{"compound": "monoclinic zirconia", "system": "Sr-Nb pair (SrZr–NbZr)", "method": "HSE06", "remark": "the host may rearrange around Nb_Zr–Sr_Zr(+1)", "metastable transition level above valence band (+1/0) [eV]": 1.20, "metastable transition level below conduction band (+1/0) [eV]": 4.01}
{"compound": "monoclinic HfO2", "space_group": "P21/c", "system": "La on Hf's site next to La on Hf's site", "method": "HSE06", "metastable transition level above valence band (-1/-2) [eV]": 0.96, "metastable transition level below conduction band (-1/-2) [eV]": 4.73}